DFT-PBE predicts that AlTmO3 (Pnma, No. 62) (remark: 4f moments left out) has a magnetic moment of 0.00 μB/formula unit.
DFT-r2SCAN gives Au8Ag2Mn (C2/m, No. 12) a magnetic moment of 4.50 μB/formula unit.
DFT-r2SCAN gives CrAlGe (Fdd2) a magnetic moment of 0.00 μB/formula unit.
LAK gives Ba4SiP4 (P-421c, No. 114) a magnetic moment of 0.00 μB/formula unit.